Computed values

According to HSE06 hybrid DFT, a complex of zirconium incorporated on the hafnium sublattice and zirconium incorporated on the hafnium sublattice (Zr_Hf–Zr_Hf) in o-HfO2 in Pca21, orthorhombic has a binding energy (positive if they attract) (Fermi level at the host's own trapped hole's level) of 0.00 eV, a binding energy (positive if they attract) (Fermi level at mid-gap) of 0.00 eV, a binding energy (positive if they attract) (Fermi level at the conduction band's bottom) of -0.27 eV and a binding energy (positive if they attract) (between neutral defects) of 0.00 eV.